First-principles data

Mn2Pt3Cu (P4/mmm, no. 123) by HSEsol -> total magnetic moment 0.00 μB/formula unit